Computed values

- orthorhombic Sr2AuAs in #38: r2SCAN+rVV10 reflectivity at 450 nm 40 %, reflectivity at 550 nm 40 %, reflectivity at 633 nm 36 %, reflectivity at 650 nm 36 %
- rhombohedral Ca2NiRh in #160: r2SCAN+rVV10 reflectivity at 450 nm 54 %, reflectivity at 550 nm 47 %, reflectivity at 633 nm 44 %, reflectivity at 650 nm 43 %
- rhombohedral PtRhTe2 in #160: r2SCAN+rVV10 reflectivity at 450 nm 59 %, reflectivity at 550 nm 62 %, reflectivity at 633 nm 57 %, reflectivity at 650 nm 57 %
- tetragonal Sc4RuIr in #123: DFT (r2SCAN) reflectivity at 450 nm 38 %, reflectivity at 550 nm 43 %, reflectivity at 633 nm 52 %, reflectivity at 650 nm 53 %
- tetragonal ScZr2As2 in #127: DFT (r2SCAN) reflectivity at 450 nm 43 %, reflectivity at 550 nm 46 %, reflectivity at 633 nm 47 %, reflectivity at 650 nm 47 %
- monoclinic Ca2LaPd4Ga2 in #12: DFT (r2SCAN) reflectivity at 450 nm 44 %, reflectivity at 550 nm 47 %, reflectivity at 633 nm 58 %, reflectivity at 650 nm 60 %
- monoclinic Ca3Rh3Ge8 in #12: DFT (r2SCAN) reflectivity at 450 nm 50 %, reflectivity at 550 nm 55 %, reflectivity at 633 nm 57 %, reflectivity at 650 nm 57 %
- Zr5Zn4Ga in P4/mmm: DFT (r2SCAN) reflectivity at 450 nm 54 %, reflectivity at 550 nm 57 %, reflectivity at 633 nm 55 %, reflectivity at 650 nm 54 %
- ScRh4ZnAl2 in P4/mmm: DFT (r2SCAN) reflectivity at 450 nm 43 %, reflectivity at 550 nm 52 %, reflectivity at 633 nm 49 %, reflectivity at 650 nm 49 %
- rhombohedral Zr2PSe2 in #166: r2SCAN+rVV10 reflectivity at 450 nm 35 %, reflectivity at 550 nm 31 %, reflectivity at 633 nm 35 %, reflectivity at 650 nm 35 %
- cubic Lu2Ir2O7 in #227: DFT (r2SCAN) reflectivity at 450 nm 18 %, reflectivity at 550 nm 15 %, reflectivity at 633 nm 12 %, reflectivity at 650 nm 11 %
- hexagonal Sr2Ag9Zn6 in #191: DFT (r2SCAN) reflectivity at 450 nm 62 %, reflectivity at 550 nm 72 %, reflectivity at 633 nm 73 %, reflectivity at 650 nm 72 %
- tetragonal Mg4PtSn3 in #123: DFT (r2SCAN) reflectivity at 450 nm 72 %, reflectivity at 550 nm 80 %, reflectivity at 633 nm 84 %, reflectivity at 650 nm 85 %
- monoclinic La2PdPtZn in #11: DFT (r2SCAN) reflectivity at 450 nm 43 %, reflectivity at 550 nm 44 %, reflectivity at 633 nm 50 %, reflectivity at 650 nm 53 %
- tetragonal SrPt4Zn8 in #139: DFT (r2SCAN) reflectivity at 450 nm 51 %, reflectivity at 550 nm 65 %, reflectivity at 633 nm 72 %, reflectivity at 650 nm 73 %
- hexagonal MnCoAs in #189: DFT (r2SCAN) reflectivity at 450 nm 52 %, reflectivity at 550 nm 51 %, reflectivity at 633 nm 52 %, reflectivity at 650 nm 52 %
- V2CrFe in P4/mmm: DFT (r2SCAN) reflectivity at 450 nm 56 %, reflectivity at 550 nm 54 %, reflectivity at 633 nm 53 %, reflectivity at 650 nm 53 %
- cubic Co3Al in #225: DFT (r2SCAN) reflectivity at 450 nm 51 %, reflectivity at 550 nm 64 %, reflectivity at 633 nm 77 %, reflectivity at 650 nm 77 %
- orthorhombic Sr2Au3 in #63: DFT (r2SCAN) reflectivity at 450 nm 40 %, reflectivity at 550 nm 45 %, reflectivity at 633 nm 46 %, reflectivity at 650 nm 46 %
- Lu3PtAl3Si2 in P-62m: DFT (r2SCAN) reflectivity at 450 nm 50 %, reflectivity at 550 nm 53 %, reflectivity at 633 nm 51 %, reflectivity at 650 nm 50 %
- RaTl3 in P63/mmc: DFT (r2SCAN) reflectivity at 450 nm 63 %, reflectivity at 550 nm 65 %, reflectivity at 633 nm 62 %, reflectivity at 650 nm 62 %
- monoclinic Sr4Ge2Bi5 in #10: r2SCAN+rVV10 reflectivity at 450 nm 47 %, reflectivity at 550 nm 51 %, reflectivity at 633 nm 49 %, reflectivity at 650 nm 49 %
- orthorhombic Rh3SnBi2 in #63: DFT (r2SCAN) reflectivity at 450 nm 44 %, reflectivity at 550 nm 51 %, reflectivity at 633 nm 58 %, reflectivity at 650 nm 59 %
- Pd4Au3Zn2 in C2/m: DFT (r2SCAN) reflectivity at 450 nm 52 %, reflectivity at 550 nm 57 %, reflectivity at 633 nm 61 %, reflectivity at 650 nm 61 %